Computed values

P₂S₆Te (R3), self-trapped hole polaron / r2SCAN+rVV10 (remark: no self-trapped carrier was found) / polaron stabilization energy: 0.00 eV
magnesium thioaluminate (MgAl₂S₄) (R3̄m), electron self-trapping / r2SCAN+rVV10 (remark: no self-trapped carrier was found) / polaron stabilization energy: 0.00 eV
Bi₂O₂Se₃Sr₂ (C2/m), electron self-trapping / r²SCAN (remark: no self-trapped carrier was found) / polaron stabilization energy: 0.00 eV
Na2LuMoO4(PO4) (Ibca), self-trapped electron / r²SCAN / polaron stabilization energy: 1.40 eV / E_c − E_t: 3.01 eV / lattice distortion energy: 1.61 eV / barrier height for site-to-site hopping: 0.53 eV
rock-salt lead selenide (Fm3̄m), electron self-trapping / r2SCAN+rVV10 (remark: no self-trapped carrier was found) / polaron stabilization energy: 0.00 eV